Computed values

r²SCAN gives CaFe4B4 (P42/n) a largest local moment of 1.82 μ_B, a saturation magnetization of 0.00 T, a spin polarization ratio at the Fermi energy (absolute value) of 0.00 % and a lowest energy among non-FM spin configurations, referenced to FM of -99 meV per magnetic atom.

r2SCAN+rVV10 predicts that Cr2Se2IBr (Pmm2) (remark: the magnetic order is undecided) has a largest local moment of 2.94 μ_B, a saturation magnetization of 0.46 T and a lowest energy among non-FM spin configurations, referenced to FM of 0.0 meV per magnetic atom.